crystal & space group & method & result \\
\hline
monoclinic Nb$_2$As$_3$P & Cm & PBEsol & cell volume 206.9 Å³; number of formula units Z 2 \\
cubic Mg$_2$AgZn & Fm-3m & rev-vdW-DF2 & cell volume 291.8 Å³; number of formula units Z 4 \\
trigonal Zn$_6$P$_3$BrCl$_2$ & P31m & PBEsol+D3(BJ) & volume of the unit cell (12 atoms) 259.6 Å³ \\
orthorhombic Sr$_2$MnAs$_2$ & Cmc2$_1$ & r²SCAN & unit-cell volume 559.0 Å³; number of atoms in the cell 20; volume per atom 27.95 Å³ \\